First-principles data

Compound & Space group & System & Theory & Thermopower at 900 K for a doping level of 1e+18 cm⁻³ [μV K⁻¹] & Thermopower at 900 K for a doping level of 1e+19 cm⁻³ [μV K⁻¹] & Thermopower at 900 K for a doping level of 1e+20 cm⁻³ [μV K⁻¹] & Thermopower at 900 K for a doping level of 1e+21 cm⁻³ [μV K⁻¹] \\
\hline
CsPt2Se3 & R-3m & electron transport & HSE06 + SOC & -636 & -438 & -245 & -80 \\
ordered Cd0.5Zn0.5Te & P3m1 & hole carriers & r2SCAN + SOC & 588 & 399 & 222 & 83 \\